| formula | symmetry | theory | maximum ρλ over the transport axes [×10⁻¹⁶ Ω m²] |
|---|---|---|---|
| SmCuPb | P63/mmc | r2SCAN | 50.8 |
| Y3Mg3AuZn2 | P-62m | r2SCAN | 25.9 |